When ZnS2 (P63/mmc) is calculated with r2SCAN+rVV10, the magnetization M is 0.00 Bohr magnetons per atom.
When VPd5Pt6 (Cmmm, no. 65) is calculated with r2SCAN meta-GGA, the magnetization M is 0.00 Bohr magnetons per atom.
We ran r2SCAN+rVV10 on La2O2Te (I4/mmm, no. 139) and found that its magnetization M is 0.00 Bohr magnetons per atom.
We ran r2SCAN meta-GGA on Ni2CuAl (Fm-3m) and found that its magnetization M is 0.08 Bohr magnetons per atom.
When NiIn2S4 (C2/m, no. 12) is calculated with rVV10, the magnetization M is 0.00 Bohr magnetons per atom.
We ran r2SCAN+U on FeV(PO4)2(OH)2 (P-1, no. 2) and found that its magnetization M is 0.00 Bohr magnetons per atom.
We ran HSE06 hybrid DFT on Fe2SiO4 (Pnma) (remark: in its own antiferromagnetic order) and found that its magnetization M is 0.00 Bohr magnetons per atom.
We ran r2SCAN meta-GGA on LiMgAu (F-43m, no. 216) and found that its magnetization M is 0.00 Bohr magnetons per atom.
We ran r2SCAN meta-GGA on Zn2HfO4 (Pnnm, no. 58) and found that its magnetization M is 0.00 Bohr magnetons per atom.
We ran DFT (PBEsol) on Fe8Rh3Pd2Ni3 (Amm2) and found that its magnetization M is 1.57 Bohr magnetons per atom.
When ZnMnGeO4 (Pnma) is calculated with r2SCAN+U+rVV10, the magnetization M is 0.00 Bohr magnetons per atom.
We ran r2SCAN+U on Ac2CuMnO6 (C2/m, no. 12) and found that its magnetization M is 0.00 Bohr magnetons per atom.
When tetragonal ZrO2 is calculated with r2SCAN meta-GGA, the magnetization M is 0.00 Bohr magnetons per atom.
When PdCrO4 (I41md) is calculated with DFT-LDA, the magnetization M is 0.31 Bohr magnetons per atom.
When CuSO4·5H2O (P-1) is calculated with BEEF-vdW, the magnetization M is 0.05 Bohr magnetons per atom.
When Ni7Pt4 (P-1) is calculated with r2SCAN meta-GGA, the magnetization M is 0.65 Bohr magnetons per atom.